Simulation summary

Au<sub>2</sub>PdIn (No. 216) | r2SCAN meta-GGA | reflectance dip wavelength 460 nm | reflectance at the local minimum of the reflection spectrum 32 %
ErPt (No. 62) | r2SCAN meta-GGA | reflectance dip wavelength 540 nm | reflectance at the local minimum of the reflection spectrum 42 %
HfPS (No. 71) | r2SCAN meta-GGA | reflectance dip wavelength 720 nm | reflectance at the local minimum of the reflection spectrum 30 %
ScZrAu2Ga2 (P-6m2) | r2SCAN meta-GGA | reflectance dip wavelength 400 nm | reflectance at the local minimum of the reflection spectrum 43 %
Ti<sub>2</sub>IrPd (No. 123) | r2SCAN meta-GGA | reflectance dip wavelength 470 nm | reflectance at the local minimum of the reflection spectrum 49 %
BaNi<sub>2</sub>SbAs (No. 107) | r2SCAN meta-GGA | reflectance dip wavelength 420 nm | reflectance at the local minimum of the reflection spectrum 28 %
Ca8CuGa2 (C2/m) | r2SCAN meta-GGA | reflectance dip wavelength 570 nm | reflectance at the local minimum of the reflection spectrum 52 %
CaCu<sub>2</sub>Si<sub>2</sub> (No. 129) | r2SCAN meta-GGA | reflectance dip wavelength 460 nm | reflectance at the local minimum of the reflection spectrum 38 %
Y<sub>3</sub>MgAgAu<sub>2</sub>Cd<sub>2</sub> (No. 38) | r2SCAN meta-GGA | reflectance dip wavelength 720 nm | reflectance at the local minimum of the reflection spectrum 56 %
Heusler LiRh<sub>2</sub>Si | r2SCAN meta-GGA | reflectance dip wavelength 470 nm | reflectance at the local minimum of the reflection spectrum 47 %
CaYCu<sub>2</sub>Si<sub>2</sub> (No. 164) | r2SCAN meta-GGA | reflectance dip wavelength 400 nm | reflectance at the local minimum of the reflection spectrum 21 %
YNiBN (No. 129) | r2SCAN meta-GGA | reflectance dip wavelength 650 nm | reflectance at the local minimum of the reflection spectrum 27 %